DFT results

1. monoclinic BiPt4P (space group C2/m): r2SCAN volume 17.6 Å³ per atom